Simulation summary

crystal; space group; method; result
α-MoB2; -; r²SCAN; "average QTAIM charge of Mo 1.04 e; average QTAIM charge of B -0.52 e"
NaPbSI; R3m, No. 160; r2SCAN+rVV10; "average QTAIM charge of Na 0.86 e; average QTAIM charge of Pb 1.02 e; average QTAIM charge of S -1.17 e; average QTAIM charge of I -0.70 e"